{"formula": "La5Cu3", "sg": "P4/mmm", "xc": "r2SCAN", "shear modulus [GPa]": 20.7, "elastic modulus (E) [GPa]": 53.1, "Poisson ratio": 0.29, "density [g/cm3]": 6.62, "inverse volume compressibility [GPa]": 41.0, "universal elastic anisotropy index": 0.07}